Simulation summary

Task: estimate the r²SCAN result for Cu2 K2 S4 Th1 [C2/m, monoclinic].
Answer: shortest center-to-vertex distance in the K coordination polyhedron 3.189 angstrom and longest K bond length in the first coordination shell 3.777 angstrom